r²SCAN+U predicts that YU₂O₆ (space group Imm2) has a unit cell volume of 235.8 Å³ and a number of atoms in the cell of 18.
r²SCAN+rVV10 gives BaHg₂BeS₄ (space group I222) a conventional cell volume (16 atoms) of 372.3 Å³.
DFT-PBEsol gives Al₃GaPNAs₂ (space group Amm2) a unit-cell volume of 300.7 Å³ and a number of atoms in the cell of 16.
r²SCAN+rVV10 predicts that TlTmS2 (space group R-3m) has a unit cell volume (hexagonal axes, Z = 3) of 298.8 Å³ and a volume per atom of 24.90 Å³.
GAM gives Ga5Al2As4Sb3 (space group R3m) a cell volume V (hexagonal axes) of 1154 Å³ and a number of formula units Z of 3.
DFT-PBEsol gives SnN2 (space group Pa-3) a volume of the conventional unit cell (Z = 4) of 131.9 Å³ and a volume per atom of 10.99 Å³.
PET-OMAD-S (machine-learned potential) gives Hg₂Zn₂Se₃Te (space group Cm) a volume of the unit cell of 429.1 Å³ and a number of formula units Z of 2.
DFT-PBE predicts that Y5Pb3 (space group P63/mcm) has a cell volume V of 474.6 Å³ and a number of formula units Z of 2.
DFT-PBE gives ordered Zr₀.₅Ti₀.₅O₂ (space group Cmmm) a unit-cell volume (12 atoms) of 142.3 Å³ and a volume per atom of 11.86 Å³.
DFT-r2SCAN predicts that Li3Pu2ZrS6 (space group C2/m) has a unit cell volume (24 atoms) of 489.6 Å³.
DFT-HSE06 predicts that Sn₃WO₆ (space group R3̄) has a volume of the conventional unit cell (hexagonal axes, 60 atoms) of 898.8 Å³.
DFT-r2SCAN predicts that MgMn3Ru3P4 (space group P-6m2) has a volume of the unit cell (11 atoms) of 148.8 Å³ and a volume per atom of 13.53 Å³.
HISS predicts that Lu2FeGaC (space group P4/mmm) has a unit cell volume of 82.49 Å³, a number of formula units Z of 1 and a volume per atom of 16.50 Å³.
DFT-r2SCAN predicts that Fe₄Pt₅Al (space group P4/mmm) has a volume of the conventional unit cell (10 atoms) of 139.9 Å³ and a volume per atom of 13.99 Å³.
DFT-r2SCAN predicts that CuBe₂InTe₄ (space group I4̄) has a conventional cell volume (Z = 2) of 419.4 Å³.
TM predicts that Hf₄AuHgC₂ (space group P6̄m2) has a unit cell volume of 131.7 Å³ and a number of formula units Z of 1.